Calculated properties

Formula; Space group; System; Theory; Remark; Highest Γ-point phonon frequency [cm-1]
Nb₄WCN₄; P6̄m2, no. 187; -; PBEsol; without LO-TO splitting; 690
Sc4PAsBi2; P2/m; +5.4% shear strain between [010] and [001]; SevenNet-0 (machine-learned potential); without LO-TO splitting; 297
Zr₂MnZn; P4/mmm, no. 123; -; PET-OMat-S (machine-learned potential); without LO-TO splitting; 251
Na₂BiSbO₄; C2, no. 5; -; r2SCAN; without LO-TO splitting; 600